{"formula": "ZnSiAs2 (zinc silicon arsenide)", "sg": "R3m", "xc": "MS-PBEl", "conventional cell volume (hexagonal axes) [Å³]": 264.5, "number of formula units Z": 3}
{"formula": "PtCu2Au", "sg": "Pmmm", "xc": "DFT-r2SCAN", "cell volume V [Å³]": 55.84, "number of formula units Z": 1}
{"formula": "Mg2HgZnTe4", "sg": "I-42m", "xc": "PBEsol+U", "cell volume V [Å³]": 513.7, "number of formula units Z": 2, "volume per atom [Å³]": 32.11}
{"formula": "Ta2CrB6", "sg": "P6/mmm", "xc": "r2SCAN+rVV10", "volume of the conventional unit cell (Z = 1) [Å³]": 78.39}
{"formula": "NbCd3", "sg": "Pm-3m", "xc": "MACE-MPA-0 (machine-learned potential)", "cell volume V (Z = 1) [Å³]": 78.16, "volume per atom [Å³]": 19.54}
{"formula": "NbOBr2", "sg": "C2", "xc": "MACE-MPA-0+D3(BJ) (machine-learned potential)", "conventional cell volume (Z = 4) [Å³]": 364.2}
{"formula": "Ta2S5", "sg": "Pmmn", "xc": "MACE-MPA-0 (machine-learned potential)", "remark": "doubtful: it relaxed to a cell whose proportions differ from the given one's by over 8%", "unit cell volume [Å³]": 425.3, "number of atoms in the cell": 14}
{"formula": "Y2Co3Ga", "sg": "P63/mmc", "xc": "DFT-r2SCAN", "conventional cell volume [Å³]": 199.1, "number of formula units Z": 2}
{"formula": "CuTi2As3", "sg": "P-4m2", "xc": "DFT-r2SCAN", "volume of the conventional unit cell [Å³]": 96.51, "number of formula units Z": 1}
{"formula": "L12 VIr3", "xc": "PET-OMAD-S (machine-learned potential)", "unit cell volume (4 atoms) [Å³]": 54.60}
{"formula": "WZrS2Te2", "sg": "P-6m2", "xc": "optB88-vdW", "unit cell volume (Z = 1) [Å³]": 140.3}
{"formula": "Bi2LuAlO6", "sg": "R3", "xc": "DFT-PBE", "unit cell volume (hexagonal axes) [Å³]": 487.4, "number of formula units Z": 3, "volume per atom [Å³]": 16.25}